Crystal	Space group	Theory	C44 [GPa]	C55 [GPa]	C66 [GPa]	C15 [GPa]	C25 [GPa]	C35 [GPa]
Mn	C2/m	DFT (r2SCAN)	58.2	43.9	61.5	-23.1	39.3	-10.5